{"compound": "rhombohedral O3V2", "method": "HSEsol", "remark": "in its own antiferromagnetic order", "net moment per formula unit [μB]": 0.00}
{"compound": "KZnC3Sb", "space_group": "P-3m1", "method": "r2SCAN+rVV10", "net moment per formula unit [μB]": 0.00}
{"compound": "N4P2Zn", "space_group": "No. 122", "method": "r2SCAN", "net moment per formula unit [μB]": 0.00}
{"compound": "Br6PdSe2", "space_group": "No. 2", "method": "optB86b-vdW", "net moment per formula unit [μB]": 0.00}
{"compound": "AsCdPSi", "space_group": "No. 9", "method": "r2SCAN+rVV10", "net moment per formula unit [μB]": 0.00}
{"compound": "AsIn3Se3", "space_group": "No. 160", "method": "HSE06+D3", "net moment per formula unit [μB]": 0.00}
{"compound": "SiNi6Al", "space_group": "P4/mmm", "method": "PBE", "net moment per formula unit [μB]": 0.82}
{"compound": "AlGaN2", "space_group": "No. 160", "method": "r2SCAN", "net moment per formula unit [μB]": 0.00}
{"compound": "ErO5SbZr", "space_group": "No. 13", "method": "r2SCAN", "remark": "4f moments left out", "net moment per formula unit [μB]": 0.00}
{"compound": "AlFe9Ga2", "space_group": "No. 164", "method": "PBEsol", "remark": "another spin order may be lower", "net moment per formula unit [μB]": 20.45}
{"compound": "C3Cr2Nb2", "space_group": "No. 139", "method": "LDA", "net moment per formula unit [μB]": 0.45}
{"compound": "HfCu2Be3", "space_group": "P6/mmm", "method": "r2SCAN", "net moment per formula unit [μB]": 0.00}
{"compound": "Mn2O12Pb3SiV2", "space_group": "No. 142", "method": "r2SCAN+U", "remark": "the magnetic order is undecided", "net moment per formula unit [μB]": 10.0}
{"compound": "Bi2Te3", "space_group": "No. 70", "method": "r2SCAN+rVV10", "net moment per formula unit [μB]": 0.00}
{"compound": "FeGe6Y2", "space_group": "No. 38", "method": "r2SCAN", "remark": "the magnetic order is undecided", "net moment per formula unit [μB]": 0.00}
{"compound": "Ir6MnTa", "space_group": "No. 123", "method": "r2SCAN", "remark": "another spin order may be lower", "net moment per formula unit [μB]": 3.18}
{"compound": "Ge2Si5Sn", "space_group": "No. 166", "method": "r2SCAN", "net moment per formula unit [μB]": 0.00}
{"compound": "LaMn2Si4Y", "space_group": "No. 6", "method": "r2SCAN", "net moment per formula unit [μB]": 0.00}
{"compound": "monazite-type BiPO4", "space_group": "P21/c", "method": "r2SCAN", "net moment per formula unit [μB]": 0.00}
{"compound": "Cu3NiSe4", "space_group": "No. 215", "method": "r2SCAN", "net moment per formula unit [μB]": 0.00}
{"compound": "NaLaSe2", "space_group": "R-3m", "method": "r2SCAN+rVV10", "net moment per formula unit [μB]": 0.00}
{"compound": "AsO5Ta", "space_group": "No. 36", "method": "r2SCAN", "net moment per formula unit [μB]": 0.00}
{"compound": "LuSe2", "space_group": "No. 62", "method": "vdW-DF-cx", "net moment per formula unit [μB]": 0.00}
{"compound": "Ni3Fe3Nb2O12", "space_group": "P1", "method": "r2SCAN", "net moment per formula unit [μB]": 8.0}
{"compound": "CuLiPd", "space_group": "No. 156", "method": "r2SCAN", "net moment per formula unit [μB]": 0.00}
{"compound": "Ga2HfNb3Ta2", "space_group": "No. 25", "method": "r2SCAN", "net moment per formula unit [μB]": 0.00}
{"compound": "AgBr4Na", "space_group": "No. 2", "method": "r2SCAN+rVV10", "net moment per formula unit [μB]": 0.00}
{"compound": "BPdZr", "space_group": "No. 216", "method": "r2SCAN", "net moment per formula unit [μB]": 0.00}
{"compound": "MnH3AsO6", "space_group": "P1", "method": "r2SCAN+rVV10", "net moment per formula unit [μB]": 0.00}
{"compound": "hexagonal Bi2Ge2Te5", "method": "r2SCAN+D4", "net moment per formula unit [μB]": 0.00}
{"compound": "CsHoSe2", "space_group": "No. 166", "method": "HSE06", "remark": "another spin order may be lower", "net moment per formula unit [μB]": 4.0}
{"compound": "FeLu2O6Zn", "space_group": "No. 148", "method": "HSE06", "remark": "another spin order may be lower", "net moment per formula unit [μB]": 2.0}